Q: What does r2SCAN+rVV10 give for Ca2InN (Cmcm, No. 63)?
A: The net moment is 0.00 μB/formula unit.

Task: estimate the r2SCAN result for eta-Ta2N3.
Answer: net moment 0.00 μB/formula unit

Task: estimate the r2SCAN+rVV10 result for Rb2RhCl4F (P4/mmm, No. 123).
Answer: net moment 0.00 μB/formula unit

Task: estimate the PBEsol result for SrTi2ZrO6 (P4/mmm, No. 123) (remark: doubtful).
Answer: net moment 0.00 μB/formula unit